With PBEsol, we obtain for TaScS2 in P-6m2 a unit cell volume (4 atoms) of 77.26 Å³. Calculations on RhTaP in Pnma with r2SCAN yield a unit cell volume (12 atoms) of 168.8 Å³.